First-principles data

AuCuMg₄Sr₂ (No. 12), 2 + 2 superlattice; DFT (r2SCAN); mean nearest-neighbour (NN) distance of gold for a coordination number of 9 2.969 Å; mean nearest-neighbour (NN) distance of copper for a coordination number of 9 2.950 Å
RuBiO₄ (No. 14); DFT (r2SCAN) (remark: without LO-TO splitting); highest Γ-point phonon frequency 730 cm⁻¹
(331)-oriented Ga₄As₃N surface (No. 215); DFT (r2SCAN); E_surf 0.73 J/m^2
AgLaBaTe₂S (No. 63); HSE06+SOC; intrinsic carrier concentration n_i at T = 900 K 8.3e+15 cm^-3